DFT results

Q: What does r²SCAN+rVV10 shifted to the HSE06 gap give for Tl2Pu2HfSe6 (C2/m)?
A: The calculated excess of the optical onset over the energy gap is 0.71 eV, the absorption coefficient at 589 nm from direct transitions is 0.15 per μm and the limiting efficiency of a 0.5-micrometre-thick solar cell based on the direct absorption spectrum is 11.3 %.

Q: What does r²SCAN shifted to the HSE06 gap give for RbFeH4 (C2/m)?
A: The calculated excess of the optical onset over the energy gap is 0.01 eV, the direct absorption edge (α = 10 μm⁻¹) is 1.17 eV and the limiting efficiency of a 0.5-micrometre-thick solar cell based on the direct absorption spectrum is 27.7 %.

Task: estimate the r²SCAN+rVV10 shifted to the HSE06 gap result for ZrSnBr6 (C2/m).
Answer: calculated excess of the optical onset over the energy gap 0.03 eV, direct absorption edge (α = 10 μm⁻¹) 2.66 eV, absorption coefficient at 589 nm from direct transitions 0.00 per μm and limiting efficiency of a 0.5-micrometre-thick solar cell based on the direct absorption spectrum 10.9 %

Q: What does r²SCAN shifted to the HSE06 gap give for Rb4AgCu3F12 (I4/mmm)?
A: The calculated excess of the optical onset over the energy gap is 0.06 eV, the direct absorption edge (α = 10 μm⁻¹) is 0.59 eV, the absorption coefficient at 589 nm from direct transitions is 13 per μm and the limiting efficiency of a 0.5-micrometre-thick solar cell based on the direct absorption spectrum is 12.7 %.

Task: estimate the r²SCAN shifted to the HSE06 gap result for Ag2Al2Se3S (C2).
Answer: calculated excess of the optical onset over the energy gap 0.18 eV, direct absorption edge (α = 10 μm⁻¹) 3.95 eV, absorption coefficient at 589 nm from direct transitions 0.00 per μm and limiting efficiency of a 0.5-micrometre-thick solar cell based on the direct absorption spectrum 9.3 %

Q: What does r²SCAN+rVV10 shifted to the HSE06 gap give for K3CrPu2Te6 (C2/m)?
A: The calculated excess of the optical onset over the energy gap is 0.18 eV, the direct absorption edge (α = 10 μm⁻¹) is 1.61 eV, the absorption coefficient at 589 nm from direct transitions is 14 per μm and the limiting efficiency of a 0.5-micrometre-thick solar cell based on the direct absorption spectrum is 22.4 %.

Task: estimate the r²SCAN shifted to the HSE06 gap result for Mg3MoN3 (Cmcm).
Answer: calculated excess of the optical onset over the energy gap 0.15 eV, direct absorption edge (α = 10 μm⁻¹) 0.61 eV, absorption coefficient at 589 nm from direct transitions 38 per μm and limiting efficiency of a 0.5-micrometre-thick solar cell based on the direct absorption spectrum 11.1 %

Task: estimate the r²SCAN shifted to the HSE06 gap result for Li2ReO3 (R-3c).
Answer: calculated excess of the optical onset over the energy gap 0.26 eV, direct absorption edge (α = 10 μm⁻¹) 2.86 eV, absorption coefficient at 589 nm from direct transitions 0.00 per μm and limiting efficiency of a 0.5-micrometre-thick solar cell based on the direct absorption spectrum 6.4 %

Q: What does r²SCAN+rVV10 shifted to the HSE06 gap give for SrLaAuTe2S (Cmcm)?
A: The calculated excess of the optical onset over the energy gap is 0.33 eV, the direct absorption edge (α = 10 μm⁻¹) is 2.44 eV, the absorption coefficient at 589 nm from direct transitions is 4.1 per μm and the limiting efficiency of a 0.5-micrometre-thick solar cell based on the direct absorption spectrum is 25.0 %.

Task: estimate the r²SCAN+U shifted to the HSE06 gap result for Ba3Fe2RhO9 (P63mc).
Answer: calculated excess of the optical onset over the energy gap 0.14 eV, direct absorption edge (α = 10 μm⁻¹) 1.40 eV, absorption coefficient at 589 nm from direct transitions 39 per μm and limiting efficiency of a 0.5-micrometre-thick solar cell based on the direct absorption spectrum 28.1 %

Task: estimate the r²SCAN+rVV10 shifted to the HSE06 gap result for RbCdInP2 (C2/m).
Answer: calculated excess of the optical onset over the energy gap 0.16 eV, direct absorption edge (α = 10 μm⁻¹) 2.60 eV, absorption coefficient at 589 nm from direct transitions 6.8 per μm and limiting efficiency of a 0.5-micrometre-thick solar cell based on the direct absorption spectrum 28.7 %

Task: estimate the r²SCAN+rVV10 shifted to the HSE06 gap result for Nb3SIBr6 (P3m1).
Answer: calculated excess of the optical onset over the energy gap 0.00 eV, direct absorption edge (α = 10 μm⁻¹) 1.85 eV, absorption coefficient at 589 nm from direct transitions 9.0 per μm and limiting efficiency of a 0.5-micrometre-thick solar cell based on the direct absorption spectrum 30.5 %

Task: estimate the r²SCAN+U shifted to the HSE06 gap result for Y2NiRhO6 (C2/m).
Answer: calculated excess of the optical onset over the energy gap 0.07 eV, direct absorption edge (α = 10 μm⁻¹) 1.62 eV, absorption coefficient at 589 nm from direct transitions 26 per μm and limiting efficiency of a 0.5-micrometre-thick solar cell based on the direct absorption spectrum 28.8 %

Q: What does r²SCAN+rVV10 shifted to the HSE06 gap give for CsAgZrS3 (P21/m)?
A: The calculated excess of the optical onset over the energy gap is 0.69 eV, the direct absorption edge (α = 10 μm⁻¹) is 2.99 eV, the absorption coefficient at 589 nm from direct transitions is 0.61 per μm and the limiting efficiency of a 0.5-micrometre-thick solar cell based on the direct absorption spectrum is 14.6 %.

Task: estimate the r²SCAN+U shifted to the HSE06 gap result for CuCr2PaO8 (I-4m2).
Answer: calculated excess of the optical onset over the energy gap 0.03 eV, direct absorption edge (α = 10 μm⁻¹) 1.94 eV, absorption coefficient at 589 nm from direct transitions 25 per μm and limiting efficiency of a 0.5-micrometre-thick solar cell based on the direct absorption spectrum 29.0 %

Q: What does r²SCAN shifted to the HSE06 gap give for Cu2SiSe2S (Cmc21)?
A: The calculated excess of the optical onset over the energy gap is 0.26 eV, the direct absorption edge (α = 10 μm⁻¹) is 2.60 eV, the absorption coefficient at 589 nm from direct transitions is 0.22 per μm and the limiting efficiency of a 0.5-micrometre-thick solar cell based on the direct absorption spectrum is 16.8 %.